Calculated properties

Compound	Symmetry	Functional	Result
tetragonal La₂PtIn₈	#123	r²SCAN	elastic constant (C11) 117 GPa; elastic constant (C12) 36.9 GPa; elastic constant (C13) 41.6 GPa; elastic constant (C33) 109 GPa; elastic constant (C44) 31.5 GPa; elastic constant (C66) 33.8 GPa
triclinic C₉H₉CuNO₂S	#2	r²SCAN+rVV10	elastic constant (C45) 2.6 GPa; elastic constant (C46) 2.2 GPa; elastic constant (C56) -0.3 GPa
tetragonal Ni₂PtSn	#123	r²SCAN	elastic constant (C11) 299 GPa; elastic constant (C12) 160 GPa; elastic constant (C13) 152 GPa; elastic constant (C33) 265 GPa; elastic constant (C44) 105 GPa; elastic constant (C66) 85.4 GPa
monoclinic CoSF	#10	r²SCAN	elastic constant (C44) 29.1 GPa; elastic constant (C55) 61.0 GPa; elastic constant (C66) 59.3 GPa; elastic constant (C15) 3.4 GPa; elastic constant (C25) -0.7 GPa; elastic constant (C35) 9.4 GPa
tetragonal Ti₄Mn₃Ru	#123	r²SCAN	elastic constant (C11) 245 GPa; elastic constant (C12) 43.5 GPa; elastic constant (C13) 62.1 GPa; elastic constant (C33) 246 GPa; elastic constant (C44) 60.7 GPa; elastic constant (C66) 66.6 GPa
triclinic Cu₅Au₄Al	#2	r²SCAN	elastic constant (C24) -6.0 GPa; elastic constant (C25) 7.8 GPa; elastic constant (C26) 12.5 GPa; elastic constant (C34) -8.3 GPa; elastic constant (C35) -16.3 GPa; elastic constant (C36) 0.1 GPa
NbVAu	P-1	r²SCAN	elastic constant (C44) 65.2 GPa; elastic constant (C55) 48.2 GPa; elastic constant (C66) 29.8 GPa; elastic constant (C14) -1.7 GPa; elastic constant (C15) 4.6 GPa; elastic constant (C16) 10.0 GPa
ThRhSb	F-43m	r²SCAN+rVV10	elastic constant (C11) 217 GPa; elastic constant (C12) 77.9 GPa; elastic constant (C44) 37.7 GPa